RbKAgAs (space group P21/m) was studied in DFT-r2SCAN, where its conventional cell volume (8 atoms) equals 250.9 Å³.
Within PET-OMat-S (machine-learned potential), orthorhombic Ag3 Ca4 Ni1 (space group No. 25) is found to have a unit cell volume of 207.0 Å³ and a number of atoms in the cell of 8.
Within r2SCAN+SOC, tetragonal Pt8 Zr1 (space group No. 139) is found to have a unit cell volume of 282.7 Å³, a number of formula units Z of 2 and a volume per atom of 15.71 Å³.
Within optB88-vdW, monoclinic Ge8 S1 Se5 Te2 (space group No. 6) is found to have a unit cell volume of 419.3 Å³ and a number of atoms in the cell of 16.
Within LAK, monoclinic Al1 Ga3 N4 (space group No. 8) is found to have a unit cell volume of 183.2 Å³ and a number of atoms in the cell of 16.
tetragonal Au4 Ga1 Sn3 Sr2 (space group No. 115) was studied in DFT-r2SCAN, where its conventional cell volume equals 241.8 Å³, its number of atoms in the cell equals 10 and its volume per atom equals 24.18 Å³.
Within AM05, rhombohedral Mg5 Se3 Te3 Zn1 (space group No. 146) is found to have a unit cell volume (hexagonal axes, Z = 3) of 1048 Å³.
Te2GeO6 (space group P21/c) was studied in SevenNet-0 (machine-learned potential), where its unit cell volume (Z = 2) equals 281.6 Å³.
cubic Bi1 Cs1 F6 (space group No. 225) was studied in DFT-r2SCAN, where its cell volume equals 994.6 Å³, its number of atoms in the cell equals 32 and its volume per atom equals 31.08 Å³.
Within DFT-HSE06, triclinic As2 Ge2 Mg2 P1 Sb1 (space group No. 1) is found to have a unit cell volume of 406.3 Å³ and a number of formula units Z of 2.
cubic Al1 In1 Sb2 (space group No. 216) was studied in RPBE, where its unit cell volume equals 2189 Å³, its number of atoms in the cell equals 64 and its volume per atom equals 34.20 Å³.
tetragonal Cs1 Li1 Po2 Zn1 (space group No. 119) was studied in r2SCAN+rVV10, where its volume of the unit cell equals 328.9 Å³ and its number of formula units Z equals 2.